Simulation summary

Q: What does r²SCAN give for the N-terminated diamond(110)/Hf$_{3}$Rh$_{5}$ interface?
A: The interface energy is 6.05 J/m².